First-principles data

compound	functional	separation work [J m⁻²]	d_min (film–substrate) [Å]
zinc orthostannate (100) [spinel (110)]/ErNiSb(110) interface	r²SCAN+rVV10	2.14	2.06